BaHf4N6 in Cmcm, #63
functional: r2SCANh
magnetic moment: 0.00 μB/formula unit

ZnSc2O4 in R3m, #160
functional: DFT-r2SCAN
magnetic moment: 0.00 μB/formula unit

Zr2GeSi3 in Pmma
functional: DFT-r2SCAN
magnetic moment: 0.00 μB/formula unit

SrMg2In in Cmcm, #63
functional: DFT-r2SCAN
magnetic moment: 0.00 μB/formula unit

Fe8Pt4NiPd in Amm2, #38
functional: DFT-PBEsol
remark: another spin order may be lower
magnetic moment: 22.15 μB/formula unit

Mn3FeB3C in Pm
functional: DFT-PBEsol
remark: another spin order may be lower
magnetic moment: 6.29 μB/formula unit

Cu2ZnGaTe4 in I-42m, #121
functional: r2SCAN+rVV10
magnetic moment: 0.00 μB/formula unit

V2MnCo in P4/mmm, #123
functional: DFT-PBEsol
magnetic moment: 1.55 μB/formula unit